Computed values

[r2SCAN] CuV₄O₁₀ [C2, no. 5] (remark: the magnetic order is undecided): net magnetic moment = 1.00 μB/formula unit
[r2SCAN+rVV10] Ti₂O₃F [Pnnm, no. 58]: magnetic moment per formula unit = 0.00 μB
[r2SCAN] CaRu₆SiP₃ [P6̄m2, no. 187]: total magnetic moment = 0.00 μB per formula unit
[r2SCAN] YSc9Zr2 [P4/mmm]: magnetic moment per formula unit = 0.00 μB
[PBEsol] FePtPdNi [Pmmm]: magnetic moment = 4.61 μB/formula unit
[mBEEF] Ti2TaV3C4 [P-3m1] (remark: another spin order may be lower): total spin moment = 2.61 μB per formula unit
[r2SCAN] Li6Mn2ON2S [Pc]: net magnetic moment = 0.00 μB per formula unit
[r2SCAN] NaNiNO₄ [Pnma, no. 62] (remark: another spin order may be lower): net magnetic moment = 2.00 μB/formula unit
[r2SCAN] SrNpF₅ [Cc, no. 9] (remark: the magnetic order is undecided): magnetic moment = 4.00 μB/formula unit
[PBEsol] K₂MgSb [P4/nmm, no. 129]: total magnetic moment = 0.00 μB per formula unit
[HSE06] Fe₂ZnSn₄ [R3̄m, no. 166] (remark: not the ground state): total spin moment = 4.90 μB per formula unit
[r2SCANh] barium indium oxide (Ba₂In₂O₅) [Ima2, no. 46]: net magnetic moment = 0.00 μB per formula unit
[r2SCAN] NbW₂B [Pmmn, no. 59]: total magnetic moment per formula unit = 0.00 μB
[PBEsol] Cu2GaMnSe4 [Fmm2] (remark: another spin order may be lower): magnetic moment = 4.0 μB per formula unit
[r2SCAN] MgTi₂Rh₅B₂ [P4/mbm, no. 127]: net moment per formula unit = 0.00 μB
[PBEsol] BaPt5Si [P4/mmm]: net moment per formula unit = 0.00 μB
[r2SCAN] Re2O7 [P21/m]: total magnetic moment = 0.00 μB per formula unit
[LDA] 2H-vanadium(IV) sulfide [P6₃/mmc, no. 194]: magnetic moment per formula unit = 0.03 μB
[PBEsol] Ca₂MgCo₂ [Immm, no. 71] (remark: another spin order may be lower): magnetic moment = 1.43 μB/formula unit
[r2SCAN+rVV10] Bi₂SiSe₅ [P2₁/c, no. 14]: net moment = 0.00 μB/formula unit
[revPBE] MnCo₂Pd [P4mm, no. 99] (remark: another spin order may be lower): total magnetic moment = 7.38 μB/formula unit
[r2SCAN] SrMgSn₂O₆ [R3̄, no. 148]: net moment = 0.00 μB/formula unit
[PBEsol] CrFe₂Al [F4̄3m, no. 216] (remark: doubtful): net magnetic moment = 2.65 μB/formula unit
[r2SCAN] CaFeN2 [Pna21]: total magnetic moment per formula unit = 0.00 μB